calcium magnesium nitride [No. 164], v(N)
functional: r2SCAN with HSE06 band edges
zero-phonon line energy E_ZPL for capture of an electron by the defect with charge +2: 2.35 eV
structural relaxation energy after a defect of charge +2 captures an electron: 0.64 eV
mean phonon energy of the q → q − 1 electron-capture transition with q = +2: 51 meV
lower-bound Huang-Rhys factor for capture of an electron by the defect with charge +2: 12.7
classical barrier for nonradiative electron capture in the +2 charge state: 1.14 eV
vertical emission energy for radiative electron capture by the +2 state: 1.71 eV

2H-stannic sulfide [No. 164]
functional: a thermal average over PBEsol's bands (fitted to HSE06's)
electron conductivity effective mass (HSE06): 0.460 m₀

In6Ni4Sr [No. 121]
functional: r²SCAN
N(E_F): 0.49 per eV per atom

MoO2F2 [Pmc21], holes
functional: HSE06 with spin–orbit coupling
thermopower at 300 K for a doping level of 1e+18 cm⁻³: 636 μV K⁻¹
thermopower at 300 K for a doping level of 1e+19 cm⁻³: 438 μV K⁻¹
thermopower at 300 K for a doping level of 1e+20 cm⁻³: 239 μV K⁻¹
thermopower at 300 K for a doping level of 1e+21 cm⁻³: 56 μV K⁻¹

BeCd3Se4 [No. 215], Br(Se), at the allowed chemical potentials that minimize its formation energy
functional: r2SCAN+rVV10 with HSE06 band edges
E_f(q = +1, E_F = E_VBM): -1.01 eV
E_f(q = 0, E_F = E_VBM): 1.09 eV
E_f(q = -1, E_F = E_VBM): 3.57 eV

ordered Ca3In0.5Ga0.5 [No. 139]
functional: r²SCAN
imaginary part of the dielectric constant due to interband transitions at 0.5 eV: 77
imaginary part of the dielectric constant due to interband transitions at 0.75 eV: 47
imaginary part of the dielectric constant due to interband transitions at 1 eV: 25
imaginary part of the dielectric constant due to interband transitions at 1.25 eV: 17
imaginary part of the dielectric constant due to interband transitions at 1.5 eV: 9.7
imaginary part of the dielectric constant due to interband transitions at 2 eV: 4.7

Cu4KAsS4 [No. 4], Mg(Cu), 2a site at x = 0.42, y = 0.12, z = 0.87, growth conditions giving the lowest defect formation energy
functional: r2SCAN with HSE06 band edges
E_f(q = +1, E_F = E_VBM): -0.06 eV
E_f(q = -1, E_F = E_VBM): 3.04 eV

P21/c As2Se3(010) on Ama2 Sr2SnS4(010), fit 3
functional: r2SCAN+rVV10
ideal work of separation: 0.413 J/m^2
shortest film–substrate distance: 2.90 angstrom
interfacial dipole energy: 0.314 eV

4H-SiC [P63mc], As on Si's site next to Cl on C's site
functional: r²SCAN
remark: As_Si–Cl_C(+4) may not be converged
lowest energy found at a separation of 3.61 Å relative to the nearest-neighbor pair (charge state +4): -0.91 eV

TaTi3C2V2 [No. 25]
functional: PBEsol
electronic density of states near the Fermi level (within about 0.2 eV): 0.959 states/eV per atom

V2SnO5 [No. 15]
functional: r2SCAN+U+rVV10
magnetic moment per atom: 0.1 Bohr magnetons per atom

Fe2MnB4 [No. 71]
functional: MACE-MPA-0 (machine-learned potential)
remark: without LO-TO splitting
highest-frequency Γ mode without LO–TO splitting: 840 cm⁻¹

Pr8CoGa3 [P63mc]
functional: r²SCAN
Ga 4p electron count per atom (filled states): 2.3
centre of gravity of the occupied Ga 4p states with respect to the Fermi energy: -1.52 eV

AcNaTe2O8 [No. 82]
functional: r²SCAN
E_above_hull: 66 meV/atom
cohesive energy per atom: 4.43 eV atom⁻¹
ρ: 5.90 g/cm3
DFT+SOC formation energy: -1.768 eV atom⁻¹

CuPt2Pd2 [No. 71]
functional: r²SCAN
modulus of rigidity: 58.2 GPa
Young's modulus E: 160 GPa
Poisson's ratio ν: 0.37
ρ: 15.3 g/cm3
inverse volume compressibility: 212 GPa
elastic anisotropy (universal index): 0.90

In5Bi3S12 [No. 12], S(In), Wyckoff position 2a (0, 0, 0)
functional: r2SCAN with HSE06 band edges
(+/0) charge transition level above the VBM: 0.75 eV
(+/0) charge transition level below the CBM: 1.34 eV
(0/-) charge transition level above the VBM: 0.78 eV
(0/-) charge transition level below the CBM: 1.31 eV